Simulation summary

[HSE06 + spin-orbit coupling] Ge₀.₆₅₆₂₅Si₀.₃₄₃₇₅–Si heterointerface on Si₀.₄₃₇₅Ge₀.₅₆₂₅(001): conduction band step from the first layer to the second layer = -0.587 eV, valence band step from the second layer to the first layer = 0.396 eV, calculated bandgap of the first layer = 0.941 eV, calculated bandgap of the second layer = 0.750 eV
[HSE06 + spin-orbit coupling] GaSb–GaSb₀.₅As₀.₅ heterointerface on GaAs₀.₂₅Sb₀.₇₅(001): conduction band step from the first layer to the second layer = -0.449 eV, valence band step from the second layer to the first layer = 0.285 eV, calculated bandgap of the first layer = 0.679 eV, calculated bandgap of the second layer = 0.515 eV
[a dielectric-dependent hybrid + spin-orbit coupling] AgTaO₃–Ba₀.₅Sr₀.₅Sn₀.₅Ti₀.₅O₃ heterointerface on AgTaO₃(001) (remark: this method failed a lab check: barrier for electrons): conduction band step from the first layer to the second layer = 1.171 eV
[HSE06 + spin-orbit coupling] InAs–Ga₀.₉₃₇₅Al₀.₀₆₂₅Sb heterointerface on AlSb(001): conduction band step from the first layer to the second layer = 0.855 eV, valence band step from the second layer to the first layer = -0.504 eV, calculated bandgap of the first layer = 0.175 eV, calculated bandgap of the second layer = 0.527 eV
[HSE06 + spin-orbit coupling] Al₀.₅₆₂₅In₀.₄₃₇₅Sb–InAs heterointerface on GaSb(001): conduction band step from the first layer to the second layer = -1.383 eV, valence band step from the second layer to the first layer = 0.508 eV, calculated bandgap of the first layer = 1.138 eV, calculated bandgap of the second layer = 0.263 eV
[HSE06 + spin-orbit coupling] InP0.9375Sb0.0625/AlAs0.5625P0.125Sb0.3125 on In0.4375Ga0.5625As(001): conduction band step from the first layer to the second layer = 0.516 eV, valence band step from the second layer to the first layer = -0.119 eV, calculated bandgap of the first layer = 1.116 eV, calculated bandgap of the second layer = 1.513 eV
[a dielectric-dependent hybrid + spin-orbit coupling] β-Ga₂O₃–β-Al₀.₂₅In₀.₂₅Ga₁.₅O₃ heterointerface on β-Al₀.₅Ga₁.₅O₃(2̄01): conduction band step from the first layer to the second layer = 0.070 eV, calculated bandgap of the first layer = 5.163 eV, calculated bandgap of the second layer = 5.115 eV
[HSE06 + spin-orbit coupling] Ga0.625In0.375Sb–InSb0.25As0.75 heterointerface on Ga0.625In0.375Sb(001) (remark: a layer has next to no gap): conduction band step from the first layer to the second layer = -0.599 eV, valence band step from the second layer to the first layer = 0.308 eV, calculated bandgap of the first layer = 0.252 eV, calculated bandgap of the second layer = -0.038 eV
[HSE06 + spin-orbit coupling] Si₀.₃₁₂₅Ge₀.₆₂₅Sn₀.₀₆₂₅–Ge₀.₆₈₇₅Si₀.₃₁₂₅ heterointerface on Ge(001): conduction band step from the first layer to the second layer = -0.120 eV, valence band step from the second layer to the first layer = 0.0602 eV, calculated bandgap of the first layer = 0.813 eV, calculated bandgap of the second layer = 0.753 eV
[HSE06 + spin-orbit coupling] In₀.₂₅Al₀.₇₅As₀.₃₇₅Sb₀.₆₂₅–InAs heterointerface on InAs(001): conduction band step from the first layer to the second layer = -1.275 eV, valence band step from the second layer to the first layer = 0.139 eV, calculated bandgap of the first layer = 1.436 eV, calculated bandgap of the second layer = 0.300 eV
[HSE06 + spin-orbit coupling] MgSe₀.₁₈₇₅S₀.₈₁₂₅–Ge heterointerface on Ge(110) (remark: this method failed a lab check: barrier for electrons): conduction band step from the first layer to the second layer = -0.444 eV
[a dielectric-dependent hybrid + spin-orbit coupling] β-Ga₁.₇₅Al₀.₂₅O₃–β-Ga₁.₇₅In₀.₂₅O₃ heterointerface on β-Al₀.₇₅In₀.₅Ga₀.₇₅O₃(010): conduction band step from the first layer to the second layer = -0.406 eV, calculated bandgap of the first layer = 5.06 eV, calculated bandgap of the second layer = 4.74 eV
[HSE06 + spin-orbit coupling] Ge₀.₉₃₇₅Si₀.₀₆₂₅–Ge₀.₇₈₁₂₅Si₀.₂₁₈₇₅ heterointerface on Ge(001): conduction band step from the first layer to the second layer = -0.042 eV, valence band step from the second layer to the first layer = 0.094 eV, calculated bandgap of the first layer = 0.760 eV, calculated bandgap of the second layer = 0.813 eV
[HSE06 + spin-orbit coupling] MgSe/AlP0.375Sb0.625 on AlAs0.625Sb0.375(110) (remark: this method failed a lab check: barrier for electrons): conduction band step from the first layer to the second layer = -0.0667 eV
[HSE06 + spin-orbit coupling] Ga₀.₃₁₂₅In₀.₆₈₇₅As–In₀.₃₁₂₅Al₀.₆₈₇₅As₀.₈₇₅Sb₀.₁₂₅ heterointerface on In₀.₃₁₂₅Al₀.₆₈₇₅As₀.₈₇₅Sb₀.₁₂₅(001): conduction band step from the first layer to the second layer = 0.869 eV, valence band step from the second layer to the first layer = 0.225 eV, calculated bandgap of the first layer = 0.485 eV, calculated bandgap of the second layer = 1.58 eV
[HSE06 + spin-orbit coupling] In0.125Ga0.875As/GaAs0.9375Sb0.0625 on In0.0625Al0.9375As(001): conduction band step from the first layer to the second layer = 0.083 eV, valence band step from the second layer to the first layer = -0.064 eV, calculated bandgap of the first layer = 1.059 eV, calculated bandgap of the second layer = 1.079 eV
[HSE06 + spin-orbit coupling] Ge₀.₂₁₈₇₅Si₀.₇₈₁₂₅–Ge₀.₅₃₁₂₅Si₀.₄₆₈₇₅ heterointerface on Si(001): conduction band step from the first layer to the second layer = 0.125 eV, valence band step from the second layer to the first layer = -0.322 eV, calculated bandgap of the first layer = 0.956 eV, calculated bandgap of the second layer = 0.758 eV
[HSE06 + spin-orbit coupling] Al₀.₈₁₂₅In₀.₁₈₇₅P–Al₀.₆₂₅In₀.₃₇₅P heterointerface on GaAs₀.₈₇₅P₀.₁₂₅(001): conduction band step from the first layer to the second layer = 0.158 eV, valence band step from the second layer to the first layer = -0.060 eV, calculated bandgap of the first layer = 2.089 eV, calculated bandgap of the second layer = 2.187 eV
[HSE06 + spin-orbit coupling] GaAs–GaAs₀.₃₇₅P₀.₂₅Sb₀.₃₇₅ heterointerface on GaAs(001): conduction band step from the first layer to the second layer = 0.245 eV, valence band step from the second layer to the first layer = -0.433 eV, calculated bandgap of the first layer = 1.304 eV, calculated bandgap of the second layer = 1.116 eV
[a dielectric-dependent hybrid + spin-orbit coupling] YScO₃–NaNbO₃ heterointerface on NaNbO₃(001) (remark: this method failed a lab check: barrier for electrons): conduction band step from the first layer to the second layer = -3.496 eV
[HSE06 + spin-orbit coupling] In₀.₄₃₇₅Ga₀.₅₆₂₅As₀.₅₆₂₅Sb₀.₄₃₇₅–Al₀.₉₃₇₅In₀.₀₆₂₅Sb heterointerface on GaSb(001): conduction band step from the first layer to the second layer = 1.024 eV, valence band step from the second layer to the first layer = 0.131 eV, calculated bandgap of the first layer = 0.247 eV, calculated bandgap of the second layer = 1.402 eV
[HSE06 + spin-orbit coupling] GaSb₀.₆₈₇₅As₀.₃₁₂₅–Al₀.₇₅In₀.₂₅As heterointerface on In₀.₃₇₅Ga₀.₆₂₅As(001): conduction band step from the first layer to the second layer = 0.110 eV, valence band step from the second layer to the first layer = 1.06 eV, calculated bandgap of the first layer = 0.695 eV, calculated bandgap of the second layer = 1.86 eV
[HSE06 + spin-orbit coupling] InP₀.₅₆₂₅As₀.₄₃₇₅–InP heterointerface on InP(110): conduction band step from the first layer to the second layer = 0.158 eV, valence band step from the second layer to the first layer = 0.307 eV, calculated bandgap of the first layer = 0.919 eV, calculated bandgap of the second layer = 1.384 eV
[HSE06 + spin-orbit coupling] Al₀.₉₃₇₅Ga₀.₀₆₂₅As₀.₃₇₅Sb₀.₆₂₅–In₀.₂₅Al₀.₅Ga₀.₂₅As₀.₈₇₅Sb₀.₁₂₅ heterointerface on In₀.₇₅Al₀.₂₅As(110): conduction band step from the first layer to the second layer = -0.671 eV, valence band step from the second layer to the first layer = 0.0861 eV, calculated bandgap of the first layer = 1.49 eV, calculated bandgap of the second layer = 0.901 eV